r2SCAN+rVV10 run on K3GdCl6 (space group P2_1/c, monoclinic) finished: Vzz(Gd) = 1.80 ×10²¹ V/m², EFG asymmetry (Gd) = 0.79, abs(CQ) for Gd = 55.2 MHz, highest nuclear quadrupole resonance frequency of gadolinium = 30.3 MHz
DFT (r2SCAN) run on Ba2AuZnGe2 (space group P-6m2, hexagonal) finished: Vzz(Ba) = -6.78 ×10²¹ V/m², EFG asymmetry (Ba) = 0.00, abs(CQ) for Ba = 38.7 MHz, highest nuclear quadrupole resonance frequency of barium = 19.4 MHz, Vzz(Zn) = 9.78 ×10²¹ V/m², EFG asymmetry (Zn) = 0.00
DFT (r2SCAN) run on Mg3Pd2In2 (space group R-3m, rhombohedral) finished: ε1 at 633 nm = -4.0, imaginary part of the dielectric function at 633 nm = 20
DFT (r2SCAN) run on SrAgGe (space group Imm2) finished: interband ε2 at 0.5 eV = 16, interband ε2 at 0.75 eV = 8.8, interband ε2 at 1 eV = 8.5, interband ε2 at 1.25 eV = 9.2, interband ε2 at 1.5 eV = 11, interband ε2 at 2 eV = 18